crystal & space group & system & theory & remark & result \\
\hline
Sr2BiInO6 & P21/c & - & DFT-r2SCAN & - & electron Fröhlich parameter α$_{e}$ 1.79; electron polaron binding energy E$_{p}$ 96 meV; e⁻ polaron eff. mass 0.74 m_e; hole Fröhlich coupling constant 3.96; h⁺ polaron binding energy 220 meV; polaron mass for holes 6.4 m_e \\
Sc7Cl10 & C2/m & - & DFT-r2SCAN & - & E$_{f}$ -1.98 eV/atom \\
YCrTiO$_{6}$ & Cc, No. 9 & - & r2SCAN+U shifted to the HSE06 gap & - & n (E ∥ c, λ = 589 nm) 2.40; RI (589 nm, ⊥ bc plane) 2.64; b-axis refractive index at 589 nm 2.74 \\
3C-gallium phosphide & - & Zn-vacancy pair (ZnGa–VGa) & DFT-HSE06 & Zn_Ga–v_Ga(-1) can rearrange into a lower defect; the host may rearrange around Zn_Ga–v_Ga(-1); the host may rearrange around Zn_Ga–v_Ga(-2); Zn_Ga–v_Ga can rearrange into a lower defect & E(-/2-) - E$_{VBM}$ 0.86 eV; E$_{CBM}$ - E(-/2-) 1.38 eV \\
a-Si$_{40}$N$_{40}$O$_{20}$ (at.%) & - & Mo on the Si site (MoSi), site-averaged & DFT-HSE06 & this method failed its lab check in oxides; a learned potential made the glass & effective electron–electron correlation energy U (charge state +1) 1.24 eV; effective electron–electron correlation energy U (charge state 0) 1.66 eV \\
BaMg2Zn3 & Cmcm & - & DFT-r2SCAN & - & Mg quadrupolar coupling constant C$_{Q}$ (absolute value) 1.36 MHz; highest zero-field quadrupole resonance frequency of the Mg nuclei 0.375 MHz \\
Sc$_{6}$Sn$_{2}$O & Fm$\bar{3}$m, No. 225 & - & DFT (LDA) & - & E$_{f}$ -1.21 eV/atom \\
Ac$_{2}$SF$_{4}$ & R$\bar{3}$m, No. 166 & - & DFT-r2SCAN & - & computed E$_{g}$^dir 4.71 eV; computed SOC-corrected band gap 4.62 eV \\